- AgNbO(SeO3)2 (Cmcm), (110) surface, ending in O over half a plane of Ag, Se and 3 O: r²SCAN+rVV10 γ_surf 0.50 J/m2